Crystal, Space group, Functional, Remark, Result
In4CuNiCo2, Pmm2, PBEsol, another spin order may be lower, magnetic moment per formula unit 0.75 μB
Ba2PI, R-3m, r²SCAN+rVV10, -, total spin moment 0.00 μB/formula unit
NiBe4O5, Pmn21, r2SCAN, -, net magnetic moment 0.00 μB/formula unit
Zn3V3Li4O12, F222, PBE+U, another spin order may be lower, net magnetic moment per formula unit 0.99 μB
ThZrSn, I4/mmm, PBE, -, total spin moment 0.00 μB per formula unit
Zn4VBe8, I4/mmm, PBE, -, net magnetic moment 0.00 μB/formula unit
Zn5Zr, F-43m, r2SCAN, -, total magnetic moment 0.00 μB per formula unit
NbGe, Pnma, r2SCAN, -, total magnetic moment 0.00 μB/formula unit
MnGeO4, Cmmm, LDA+U, not the ground state, magnetic moment 3.00 μB/formula unit
BiGeRuO7, C2221, r²SCAN+rVV10, -, net moment per formula unit 0.00 μB
NbSCl, R3m, r²SCAN+rVV10, -, net magnetic moment 0.00 μB/formula unit
MnFeNi4Cu2N2, I4/mmm, r²SCAN+rVV10, not the ground state, total spin moment per formula unit 7.25 μB
NiMg3K4F12, Im-3m, PBEsol, another spin order may be lower, net magnetic moment 2.0 μB/formula unit
MgNaKTe2, Pbcm, PBE, -, net moment 0.00 μB/formula unit
CuLa3Br3, Pm-3m, r²SCAN+rVV10, -, total magnetic moment 0.00 μB per formula unit
La3Ca5Se8, R-3m, r2SCAN, -, total magnetic moment 0.00 μB per formula unit